amorphous TeO2-doped HfO2 (9 mol% TeO2) was studied in r2SCAN+rVV10 (remark: a learned potential made the glass), where its harmonic heat capacity (500 K) equals 0.325 J/(g K) and its harmonic heat capacity (600 K) equals 0.335 J/(g K).
amorphous Se50Te32Ge18 was studied in r2SCAN+rVV10 (remark: a learned potential made the glass), where its harmonic heat capacity (500 K) equals 0.263 J/(g K) and its harmonic heat capacity (600 K) equals 0.264 J/(g K).